Gd$_{6}$MoO$_{12}$ (space group R$\bar{3}$), temperature: 300 K | r²SCAN | frequency below which heat is carried in 100 nm grains (50%) 58 cm-1 | frequency below which heat is carried in 100 nm grains (90%) 210 cm-1
Sc$_{2}$GeC (space group R3m) | MACE-MPA-0 (machine-learned potential) | shear modulus (Hill average) 57.47 GPa | Young's modulus (Hill average) 143.2 GPa | elastic constant C11 174.8 GPa | elastic constant C12 69.04 GPa | elastic constant C13 40.05 GPa | elastic constant C33 199.4 GPa
KCo$_{2}$Se$_{3}$ (space group Cmcm) | r²SCAN | shear modulus 10 GPa | Young's modulus 26 GPa
CaSb2O4 (space group C2/m), sheet, 1 layer | r²SCAN+D3(BJ) | cleavage energy 0.34 J/m²